Computed values

crystal; space group; case; functional; change of the cell's net moment with one H atom added [μB]
LiCdBi; F-43m; interstitial H; r2SCAN+rVV10; 0.00